Computed values

LaCrO3 (space group Pnma); r2SCAN meta-GGA; unit cell volume: 234.8 Å³; number of atoms in the cell: 20
Ag2CdGeSeTe3 (space group Cm); SevenNet-0 (machine-learned potential); unit cell volume (Z = 2): 507.3 Å³
Ba4ZnTiOs2O12 (space group R-3m); r2SCAN meta-GGA; unit cell volume (hexagonal axes): 785.4 Å³; number of atoms in the cell: 60
ZnWO3 (space group Fddd); r2SCAN+U; unit cell volume: 2810 Å³; number of formula units Z: 48